Calculated properties

* TiPN3 (Cmc21): r²SCAN calculated density 3.58 g/cm³, cohesive energy of the solid 5.40 eV atom⁻¹
* Be2Zn2Se3Te (Pmm2): PBE calculated density 4.908 g/cm³, mean nearest-neighbour distance 2.350 Å, lattice parameter a 3.922 Å, lattice constant b 7.881 Å, c-axis length 5.618 Å, Zn–neighbour distance averaged over the 4 closest atoms 2.507 Å